Computed values

| formula | symmetry | theory | remark | result |
|---|---|---|---|---|
| Heusler MgNi2In | Fm-3m | revTPSS | - | magnetic moment 0.00 μB/formula unit |
| monoclinic Ag3HgBr3 | C2/m | r2SCAN+rVV10 | - | total magnetic moment 0.00 μB per formula unit |
| orthorhombic La2YAlTe6 | Cmc2_1 | r2SCAN+rVV10 | - | magnetic moment 0.00 μB/formula unit |
| tetragonal Cu2NiSiS4 | I-42m | LDA | not the ground state | net moment per formula unit 0.93 μB |
| orthorhombic NaCuF4 | Cmc2_1 | r²SCAN | - | magnetic moment per formula unit 0.00 μB |
| tetragonal Ti4CoIr | I4_1md | r²SCAN | - | net magnetic moment 0.00 μB per formula unit |
| tetragonal Ti2Bi | I4/mmm | r²SCAN | - | total magnetic moment per formula unit 0.00 μB |
| triclinic Fe3NiP10S2 | P-1 | GGA-PBEsol | - | M_tot 0.00 μB per formula unit |